First-principles data

We ran DFT (r2SCAN) on Pt5Rh [Cmmm, orthorhombic] and found that its distance to the convex hull is 3 meV atom⁻¹, its cohesive energy (E_coh) is 5.65 eV per atom, its density of states at the Fermi level is 1.22 per eV per atom, its bare electronic specific heat coefficient γ is 17.28 mJ/(mol K²), its volumetric mass density is 19.73 g/cm^3 and its spin-orbit-corrected formation energy per atom is -0.012 eV per atom.
We ran DFT (PBEsol) on CaInN [P4/nmm, tetragonal] and found that its wavenumber of the lowest-lying optical phonon at the Brillouin zone centre (negative if imaginary) is 103.8 cm^-1, its αV/3 (300 K) is 13.86 ppm/°C, its linear thermal expansion coefficient perpendicular to the c axis at room temperature is 17.26 ppm/°C, its linear expansion coefficient α∥c at room temperature is 7.056 ppm/°C, its Grüneisen parameter at room temperature is 1.541 and its isobaric heat capacity at room temperature is 67.59 J/(mol K).